Simulation summary

According to r2SCAN meta-GGA, hexagonal Mg5Ca (P6/mmm) has a bulk modulus of 33 GPa.
At the DFT (PBEsol) level, monoclinic CoFe2Au6Zr3 (C2/m) shows a bulk modulus of 185 GPa.
According to r2SCAN meta-GGA, tetragonal Bi2Pd has a bulk modulus of 52 GPa.
According to r2SCAN meta-GGA, monoclinic Pd6Ni2V (C2/m) has a bulk modulus of 177 GPa.
According to r2SCAN+rVV10, NiPtS2Cl2 (P-3m1) has a bulk modulus of 38 GPa.
At the r2SCAN+rVV10 level, RbNa3Hg (P21/m) shows a bulk modulus of 8 GPa.
According to r2SCAN meta-GGA, GdPtSi (I41md) has a bulk modulus of 129 GPa.
According to r2SCAN meta-GGA, hexagonal SnNb4B2As (P-6m2) has a bulk modulus of 176 GPa.